Calculated properties

| Crystal | Functional | Remark | Zero-frequency relative permittivity of the film in the normal direction |
|---|---|---|---|
| cubic ZnGa2O4(100) grown on fcc Rh(100) | r2SCAN+rVV10 | this method missed its lab check | 10.5 |